DFT results

CsNa2CuSe2 (P4mm, no. 99) / PET-MAD-S 1.6+D3(BJ) (machine-learned potential) / volume of the conventional unit cell (Z = 1): 180.3 Å³
Ba2ZrTiO6 (P4mm) / rigid-ion Morse (force field) (remark: doubtful) / unit-cell volume: 137.7 Å³ / number of formula units Z: 1
Hf4N (Pm-3m) / DFT-PBEsol / conventional cell volume: 88.47 Å³ / number of formula units Z: 1
Ag4U3O11 (P4/mmm) / r²SCAN+U / unit cell volume (Z = 1): 302.4 Å³ / volume per atom: 16.80 Å³
LiIn2MoF6 (Fm-3m, no. 225) / r²SCAN+U / unit cell volume (Z = 4): 581.2 Å³
K2Ag3FeO4 (Ibam, no. 72) / PBE+U / unit cell volume (40 atoms): 755.2 Å³
Hf4AuAsO2 (P-6m2, no. 187) / MACE-MPA-0 (machine-learned potential) / conventional cell volume (Z = 1): 126.8 Å³
AgBiS2 (R-3m, no. 166) / r²SCAN+rVV10 / cell volume V (hexagonal axes, 12 atoms): 262.3 Å³